ZnMo4GeC2 (P-6m2)
functional: rSCAN
cell volume: 105.3 Å³
number of atoms in the cell: 8
volume per atom: 13.16 Å³

ordered Hf1.5Zr0.5Sb (C2/m)
functional: HSE06
cell volume (12 atoms): 264.2 Å³
volume per atom: 22.01 Å³